Computed values

## AlCs3O3 (space group P21/c), absolute temperature 300 K
r²SCAN results
grain-interior phonon thermal conductivity parallel to a at 100 nm grain size: 0.55 W m⁻¹ K⁻¹
lattice thermal conductivity along the b axis within a single 100 nm grain: 0.38 W m⁻¹ K⁻¹
c-axis lattice thermal conductivity of a single 100 nm grain: 0.56 W m⁻¹ K⁻¹

## CdS0.375Te0.625/CdTe interface, strained to CdTe (001)
HSE06+SOC results
CBO (CdTe − CdS0.375Te0.625): 0.295 eV
VBO (CdS0.375Te0.625 − CdTe): -0.123 eV
calculated E_g(CdS0.375Te0.625): 1.09 eV
calculated E_g(CdTe): 1.27 eV